Mg₈RhCu₂ (space group C2/m) / DFT (r2SCAN) / Rh-site Vzz -1.45 ×10²¹ V/m² / Rh quadrupolar asymmetry parameter ηQ 0.34 / Cu-site Vzz 1.73 ×10²¹ V/m² / Cu quadrupolar asymmetry parameter ηQ 0.74 / abs(CQ) for Cu 9.20 MHz / Cu NQR frequency ν_NQR (highest line) 5.01 MHz
C₅H₅FBrN (space group P2₁/m) / HSE06+BSE / exciton binding energy (lowest direct state) 1.077 eV / EX (lowest bright state) 2.560 eV
D03-ordered Fe₃Al / MVS / calculated band gap 0.00 eV; vs experiment: band gap = 0 eV (metallic, no gap)
TiV₂MoN₂ (space group Imm2) / DFT (r2SCAN) / unit-cell edge length a 4.082 angstrom / lattice parameter b 4.212 angstrom / lattice constant c 7.828 angstrom / calculated density 6.755 g cm⁻³ / mean nearest-neighbour distance 2.023 angstrom / avg. distance from Ti to its 3 NNs 2.037 angstrom
crystalline HfNbC₂ on an a-Al₂O₃ substrate / DFT (r2SCAN) (remark: a learned potential made the glass) / vacuum work function of the separated metal slab 3.385 eV / unrelaxed W_sep 1.355 J/m²
FeAl2 (space group Pnma) / DFT (r2SCAN) / logarithmic volume derivative of the magnetic moment 2.38 / incompressibility K 114 GPa
LaTeF (space group P-6m2) / DFT (r2SCAN) / Kurtz–Perry effective second-harmonic generation coefficient dKP 39.4 pm/V / max. d_SHG (all polarizations parallel) 57.1 pm/V / Miller coefficient 0.177 pm/V
CrMnIrSi (space group F-43m) / DFT (r2SCAN) / saturation magnetic polarisation Js 0.46 T / spin polarization at EF 100 %
SrHfPt (space group P4/nmm) / DFT (r2SCAN) / calculated band gap 0.00 eV
Ba₃P₄(100) deposited on MoSe₂(0001) / r2SCAN+rVV10 / work of separation 0.223 J/m² / shortest interatomic distance across the interface 2.90 angstrom / interface dipole -1.21 eV
FeVO₄ (space group P1̄) / hybrid DFT (HSE06) / max abs(m) in Fe atomic spheres 3.99 Bohr magnetons / max abs(m) in O atomic spheres 0.13 Bohr magnetons
Sc6P2S3 (space group C2/m) / DFT (r2SCAN) / real relative permittivity (n² − k²) at 633 nm -3.9 / imaginary part of the relative permittivity at 633 nm 7.0
Mo₇₂Ti₁₆Si₁₂ glass (at.%) / DFT (r2SCAN) (remark: a learned potential made the glass; this method failed its lab check) / total thermal conductivity κ at room temperature 6.29 W/m·K / electronic thermal conductivity κe at room temperature 5.57 W/m·K / κph at room temperature 0.72 W/m·K
Y2CoSb (space group P21/m) / DFT (r2SCAN) / single-crystal elastic constant C44 54.2 GPa / single-crystal elastic constant C55 37.6 GPa / single-crystal elastic constant C66 45.3 GPa / single-crystal elastic constant C15 -7.1 GPa / single-crystal elastic constant C25 4.6 GPa / single-crystal elastic constant C35 -2.8 GPa
CdBe2Se3 (space group Fdd2), Li on Cd's site / r2SCAN with HSE06 band edges (remark: further charges may be stable) / N_unpaired (q = 0) 1 / N_unpaired (q = -1) 0.00
dolomite-type MgSn(BO₃)₂, neutral point defect V(O), oxygen-rich environment / DFT (r2SCAN) / E_form 5.67 eV
La2SiO5 (space group P21/c), (10-1) surface, ending in O over 2 O and La / DFT (r2SCAN) / surface energy per unit area 0.70 J/m²
Sr₃In₄Ge₂ (space group C2/m) / DFT (r2SCAN) / interband imaginary permittivity ε″ at 3 eV 16 / interband imaginary permittivity ε″ at 5 eV 4.4
YPtIn₄ (space group Cmcm) / DFT (r2SCAN) / bare Drude plasma energy 4.21 eV / minimum unscreened plasma energy over polarizations 3.16 eV / lowest plasmon energy 12.15 eV / plasmonic FOM (−Re ε/Im ε) at 633 nm 0.15 / total solar absorptance of an opaque surface 36 % / T_lum (film thickness 10 nm) 16 %
Rb₂Al₂Si₃O₁₀ (space group Fdd2) / DFT (r2SCAN) (remark: signs depend on the cell's orientation) / lattice-mediated part of the Pockels coefficient r33 1.51 pm/V / lattice-mediated part of the Pockels coefficient r13 0.76 pm/V / lattice-mediated part of the Pockels coefficient r23 -0.61 pm/V / lattice-mediated part of the Pockels coefficient r51 0.47 pm/V / lattice-mediated part of the Pockels coefficient r42 0.04 pm/V
C6H6INO (space group P21), at 1.5 GPa / r2SCAN+D3(BJ) (remark: doubtful: the cell isn't fully relaxed) / hole effective mass (harmonic mean over directions) 1.364 m_0
wurtzite-stannite Cu₂HgSiSe₄, point defect Nd(Hg) / r2SCAN with HSE06 band edges (remark: 4f levels left out) / transition level ε(+1/0) measured from the VBM 1.04 eV / donor ionization energy (+1/0) 0.01 eV
LaOs₂B₂(110) surface (space group Fddd) / DFT (r2SCAN) / surface energy per unit area 1.86 J/m²
YSc₃O₆ (space group Ia3̄) / DFT (r2SCAN) / volume 12.6 Å^3/atom